Computed values

formula, symmetry, system, theory, result
In3AlGaPAs4, C2, -1.5% biaxial strain in the (100) plane, PBEsol, "energy relative to the unstrained cell 3.500 meV/atom; mean in-plane stress, positive in tension -1.416 GPa"
CaP2SrZn, "Cmc2_1, orthorhombic", -3% biaxial strain in the (001) plane, PET-OMat-S+D3(BJ) (machine-learned potential), "energy relative to the unstrained cell 15.67 meV/atom; mean in-plane stress, positive in tension -3.770 GPa"
CdF4Rb2, "I4/mmm, tetragonal", +1.6% biaxial strain in the (001) plane, SevenNet-0 (machine-learned potential), "energy relative to the unstrained cell 2.014 meV/atom; mean in-plane stress, positive in tension 0.975 GPa"
BaSn2Te4Tl2, "C2/m, monoclinic", -1.5% uniaxial strain along [010], r2SCAN, "energy relative to the unstrained cell 1.063 meV/atom; uniaxial stress, positive in tension -0.619 GPa"